First-principles data

DFT (r2SCAN) gives SmRh3Si2 (P6/mmm) an unscreened plasma energy of the conduction electrons of 5.14 eV, a smallest eigenvalue of the unscreened plasma frequency tensor of 2.90 eV, a lowest plasmon frequency of 18.62 eV, a solar absorptance of an opaque sample of 39 %, a light transmittance τ_v of a 10 nm layer of 26 % and a width of the hyperbolic frequency range of 0.21 eV.
r2SCAN+SOC gives electron carriers in Cd5TeS4 (I-4m2, #119) (remark: The undoped crystal's own electrons and holes change the coefficient by 10 μV/K or more up to 10¹⁸ per cm³ at 900 K, and the second set's often at heavier doping and lower temperature too. Those values hang on the gap, and on giving electrons and holes the same relaxation time. r2SCAN usually makes a gap too narrow. HSE06 gives these bands a gap of 1.21 eV) a S (900 K, doping 1e+18 cm⁻³) of -372 μV/K, a S (900 K, doping 1e+19 cm⁻³) of -205 μV/K and a S (900 K, doping 1e+20 cm⁻³) of -74 μV/K.